Computed values

Crystal; Symmetry; Theory; Result
monoclinic C7H4F2O2; P21/c; r2SCAN+rVV10 shifted to the HSE06 gap; "refractive index at long wavelengths 1.74; electronic permittivity 3.03; refractive index at 589 nm 1.79; birefringence at long wavelengths 0.307; birefringence at 589 nm 0.344; Abbe number 20"
monoclinic BaPbHgO2I2; Cm; r2SCAN shifted to the HSE06 gap + SOC; "refractive index at long wavelengths 2.28; electronic permittivity 5.18; refractive index at 589 nm 2.41; birefringence at long wavelengths 0.103; birefringence at 589 nm 0.122; Abbe number 12"
orthorhombic Ba2YCr3O7; Pmmm; r2SCAN+U shifted to the HSE06 gap; "refractive index at long wavelengths 2.38; electronic permittivity 5.67; refractive index at 589 nm 2.71; birefringence at long wavelengths 0.356; birefringence at 589 nm 0.971; onset of direct absorption at 1 per μm 1.91 eV"
monoclinic CsK2TiF6; P21/c; r2SCAN+U shifted to the HSE06 gap; "refractive index at long wavelengths 1.45; electronic permittivity 2.11; refractive index at 589 nm 1.46; birefringence at long wavelengths 0.009; birefringence at 589 nm 0.009; Abbe number 77"
InIrS; Pmn21; r2SCAN shifted to the HSE06 gap; "refractive index at long wavelengths 3.94; electronic permittivity 15.6; refractive index at 589 nm 4.54; birefringence at long wavelengths 0.232; birefringence at 589 nm 0.835; onset of direct absorption at 1 per μm 1.23 eV"
TiS3; Cmcm; r2SCAN+rVV10 shifted to the HSE06 gap; "refractive index at long wavelengths 3.09; electronic permittivity 9.56; refractive index at 589 nm 3.06; birefringence at long wavelengths 0.420; birefringence at 589 nm 0.796; onset of direct absorption at 1 per μm 1.62 eV"
monoclinic Li2Pd(OH)6·2H2O; P21/c; r2SCAN+rVV10 shifted to the HSE06 gap; "refractive index at long wavelengths 1.78; electronic permittivity 3.18; refractive index at 589 nm 1.83; birefringence at long wavelengths 0.061; birefringence at 589 nm 0.073; Abbe number 25"
monoclinic C10H8Br4N2Pt; Pc; r2SCAN+rVV10 shifted to the HSE06 gap; "refractive index at long wavelengths 2.05; electronic permittivity 4.19; refractive index at 589 nm 2.17; birefringence at long wavelengths 0.057; birefringence at 589 nm 0.085; Abbe number 9.3"
monoclinic SrLaCoMnO6; Cm; r2SCAN+U shifted to the HSE06 gap; "refractive index at long wavelengths 2.49; electronic permittivity 6.18; refractive index at 589 nm 2.73; birefringence at long wavelengths 0.227; birefringence at 589 nm 0.383; onset of direct absorption at 1 per μm 2.56 eV"
triclinic C15H10ClNO4S; P-1; r2SCAN+rVV10 shifted to the HSE06 gap; "refractive index at long wavelengths 1.88; electronic permittivity 3.54; refractive index at 589 nm 2.01; birefringence at long wavelengths 0.576; birefringence at 589 nm 0.816; onset of direct absorption at 1 per μm 2.77 eV"
monoclinic Na4ZnPd3O8; C2/m; r2SCAN shifted to the HSE06 gap; "refractive index at long wavelengths 2.43; electronic permittivity 5.91; refractive index at 589 nm 2.85; birefringence at long wavelengths 0.476; birefringence at 589 nm 1.026; onset of direct absorption at 1 per μm 2.13 eV"
monoclinic NaCSO3Cl3·H2O; P21/c; r2SCAN+rVV10 shifted to the HSE06 gap; "refractive index at long wavelengths 1.64; electronic permittivity 2.69; refractive index at 589 nm 1.66; birefringence at long wavelengths 0.090; birefringence at 589 nm 0.094; Abbe number 56"
La2OSe2; Pnma; r2SCAN+rVV10 shifted to the HSE06 gap; "refractive index at long wavelengths 2.47; electronic permittivity 6.09; refractive index at 589 nm 2.63; birefringence at long wavelengths 0.147; birefringence at 589 nm 0.197; onset of direct absorption at 1 per μm 3.04 eV"
monoclinic Ag2TcCl4F2; C2/m; r2SCAN+rVV10 shifted to the HSE06 gap; "refractive index at long wavelengths 2.13; electronic permittivity 4.52; refractive index at 589 nm 2.22; birefringence at long wavelengths 0.246; birefringence at 589 nm 0.323; onset of direct absorption at 1 per μm 2.85 eV"
monoclinic K2CeCu2Se4; C2/m; r2SCAN+rVV10 shifted to the HSE06 gap; "refractive index at long wavelengths 2.67; electronic permittivity 7.12; refractive index at 589 nm 3.16; birefringence at long wavelengths 0.545; birefringence at 589 nm 1.286; onset of direct absorption at 1 per μm 1.29 eV"
monoclinic C5H5Cl2Ru; C2/c; r2SCAN+rVV10 shifted to the HSE06 gap; "refractive index at long wavelengths 2.03; electronic permittivity 4.10; refractive index at 589 nm 2.18; birefringence at long wavelengths 0.327; birefringence at 589 nm 0.546; onset of direct absorption at 1 per μm 2.21 eV"
orthorhombic AgCuPO4; Pbca; r2SCAN shifted to the HSE06 gap; "refractive index at long wavelengths 1.89; electronic permittivity 3.57; refractive index at 589 nm 1.96; birefringence at long wavelengths 0.050; birefringence at 589 nm 0.069; Abbe number 12"
monoclinic C10H8O6Pb; C2/c; r2SCAN+rVV10 shifted to the HSE06 gap; "refractive index at long wavelengths 1.81; electronic permittivity 3.29; refractive index at 589 nm 1.85; birefringence at long wavelengths 0.136; birefringence at 589 nm 0.154; Abbe number 30"
Cs3KHg2H8; P-3m1; r2SCAN shifted to the HSE06 gap; "refractive index at long wavelengths 1.80; electronic permittivity 3.24; refractive index at 589 nm 1.86; birefringence at long wavelengths 0.002; birefringence at 589 nm 0.000; Abbe number 19"
monoclinic KBi; P21/c; r2SCAN+rVV10 shifted to the HSE06 gap; "refractive index at long wavelengths 3.29; electronic permittivity 10.8; refractive index at 589 nm 3.46; birefringence at long wavelengths 0.491; birefringence at 589 nm 0.966; onset of direct absorption at 1 per μm 0.89 eV"
orthorhombic Mg3Ta2O8; Cmce; r2SCAN shifted to the HSE06 gap; "refractive index at long wavelengths 1.86; electronic permittivity 3.45; refractive index at 589 nm 1.88; birefringence at long wavelengths 0.028; birefringence at 589 nm 0.029; Abbe number 46"
rhombohedral HgMo(SO4)2; R-3; r2SCAN+U shifted to the HSE06 gap; "refractive index at long wavelengths 2.01; electronic permittivity 4.03; refractive index at 589 nm 1.59; birefringence at long wavelengths 0.274; birefringence at 589 nm 0.329; onset of direct absorption at 1 per μm 1.25 eV"
K3CeDy3S8; R-3m; r2SCAN+rVV10 shifted to the HSE06 gap; "refractive index at long wavelengths 2.16; electronic permittivity 4.66; refractive index at 589 nm 2.29; birefringence at long wavelengths 0.176; birefringence at 589 nm 0.246; onset of direct absorption at 1 per μm 2.87 eV"
Cs2PbCdBr6; Fm-3m; r2SCAN+rVV10 shifted to the HSE06 gap; "refractive index at long wavelengths 1.98; electronic permittivity 3.92; refractive index at 589 nm 2.08; Abbe number 12; onset of direct absorption at 1 per μm 3.49 eV; calculated onset above band gap 0.88 eV"
Ag2SeCl; P21/c; r2SCAN shifted to the HSE06 gap; "refractive index at long wavelengths 2.59; electronic permittivity 6.72; refractive index at 589 nm 2.99; birefringence at long wavelengths 0.302; birefringence at 589 nm 0.892; onset of direct absorption at 1 per μm 1.61 eV"
trigonal Ba2TeI2; P-3m1; r2SCAN+rVV10 shifted to the HSE06 gap; "refractive index at long wavelengths 2.04; electronic permittivity 4.17; refractive index at 589 nm 2.14; birefringence at long wavelengths 0.031; birefringence at 589 nm 0.039; Abbe number 14"
C13H11N3O; P-1; r2SCAN+rVV10 shifted to the HSE06 gap; "refractive index at long wavelengths 1.81; electronic permittivity 3.29; refractive index at 589 nm 1.88; birefringence at long wavelengths 0.308; birefringence at 589 nm 0.366; Abbe number 16"
orthorhombic TlCuZrSeS2; Cmcm; r2SCAN shifted to the HSE06 gap; "refractive index at long wavelengths 3.00; electronic permittivity 9.03; refractive index at 589 nm 3.53; birefringence at long wavelengths 0.322; birefringence at 589 nm 0.981; onset of direct absorption at 1 per μm 1.40 eV"
MnV2SbO8; Cmmm; r2SCAN+U shifted to the HSE06 gap; "refractive index at long wavelengths 2.64; electronic permittivity 6.99; refractive index at 589 nm 4.07; birefringence at long wavelengths 0.431; birefringence at 589 nm 2.900; onset of direct absorption at 1 per μm 2.12 eV"
orthorhombic CaIn2S4; Imma; r2SCAN shifted to the HSE06 gap; "refractive index at long wavelengths 2.44; electronic permittivity 5.96; refractive index at 589 nm 2.61; birefringence at long wavelengths 0.028; birefringence at 589 nm 0.062; onset of direct absorption at 1 per μm 1.67 eV"
C6H15NO8; P21; r2SCAN+rVV10 shifted to the HSE06 gap; "refractive index at long wavelengths 1.56; electronic permittivity 2.42; refractive index at 589 nm 1.57; birefringence at long wavelengths 0.081; birefringence at 589 nm 0.085; Abbe number 70"
triclinic KMg(SO4)2; P-1; r2SCAN shifted to the HSE06 gap; "refractive index at long wavelengths 2.50; electronic permittivity 6.25; birefringence at long wavelengths 1.923; birefringence at 589 nm 1.573; onset of direct absorption at 1 per μm 0.87 eV"